Computed values

According to r2SCAN, Pd2Ni2Zr2HfAs4 in #6 has a mean atoms-in-molecules (AIM) basin volume for Hf of 14.0 Å³, a mean atoms-in-molecules (AIM) basin volume for Zr of 13.7 Å³, a mean atoms-in-molecules (AIM) basin volume for Ni of 12.7 Å³, a mean atoms-in-molecules (AIM) basin volume for Pd of 18.5 Å³ and a mean atoms-in-molecules (AIM) basin volume for As of 21.0 Å³.
At the r2SCAN level, the (0001) surface plane of Ga2OF4 in #165 (remark: may be polar) shows a surface formation energy of 2.8 J m-2.